Computed values

Ti4CO5 [C2/m]; r²SCAN+U; mean Bader basin volume (Ti): 7.6 Å³; mean Bader basin volume (C): 12.2 Å³; mean Bader basin volume (O): 13.4 Å³
TiCoPtGa [F-43m, #216]; r2SCAN; states at Fermi level with spin-orbit coupling: 0.17 per eV per atom
MgAgP(110) surface [F-43m, #216], 8.6 Å thick layer; r2SCAN; computed band gap: 0.43 eV
Rb(NH3)2Cl [Ibam, #72]; r²SCAN+rVV10; energy above hull: 15 meV/atom; cohesive energy: 3.31 eV/atom; density: 2.18 g/cm³